Computed values

Q: What does Ziman's formula (on r2SCAN's electron-phonon coupling, with PBEsol's spin-orbit correction) give for ordered Hf0.5Zr0.5Os (P4/mmm) (spin-orbit: if heavy)?
A: The relative increase in electron-phonon resistivity with temperature at 300 K in r²SCAN (spin-orbit correction included, if any) is 0.368 % per K.

Task: estimate the Ziman's formula (on r2SCAN's electron-phonon coupling, with PBEsol's spin-orbit correction) result for CRu3Th (Pm-3m).
Answer: relative increase in electron-phonon resistivity with temperature at 300 K in r²SCAN (spin-orbit correction included, if any) 0.368 % per K